First-principles data

According to HISS, TaRuFeZn in Imm2 (remark: another spin order may be lower) has a total magnetic moment of 1.11 μB/formula unit.
At the DFT-HSE06 level, RhCo2Sn in P4/mmm (remark: another spin order may be lower) shows a magnetic moment of 3.54 μB/formula unit.
According to r2SCAN+rVV10, PdPt2Cl6 in C2/m has a net moment per formula unit of 0.00 μB.
At the r2SCAN+rVV10 level, BaLa3Te4 in Cmmm shows a magnetic moment per formula unit of 0.00 μB.
At the DFT-HSE06 level, Ti2MnSe4S2 in C2/m (remark: another spin order may be lower) shows a net magnetic moment of 3.01 μB/formula unit.
According to DFT-r2SCAN, CoAg2Cu3 in P-3m1 (remark: another spin order may be lower) has a total spin moment per formula unit of 1.94 μB.
According to r2SCAN+rVV10, Cs2TeO4 in Pnma has a net moment of 0.00 μB/formula unit.
According to DFT-r2SCAN, Mg2Cu2ZnSi in Cmcm has a net moment per formula unit of 0.00 μB.
According to BEEF-vdW, Ca2CoO3 in Immm has a net moment per formula unit of 1.30 μB.
According to optB88-vdW, Cu2BrCl3 in Pm has a net moment of 0.00 μB/formula unit.
At the DFT-r2SCAN level, Sc2CuAs in Pmmn shows a total magnetic moment per formula unit of 0.00 μB.
At the DFT-r2SCAN level, Li3Ti5O8 in C2 shows a total magnetic moment of 0.00 μB/formula unit.
At the DFT-HSE06 level, Na3Si3N5 in Cm shows a magnetic moment of 0.00 μB/formula unit.
According to DFT-r2SCAN, YMn2PN in Cmcm has a magnetic moment per formula unit of 0.00 μB.
According to r2SCAN+U+rVV10, KTl2VCl6 in R-3 has a total spin moment of 2.0 μB per formula unit.
According to DFT-r2SCAN, Ta3WCoNi3B4 in Pm has a total magnetic moment of 0.00 μB per formula unit.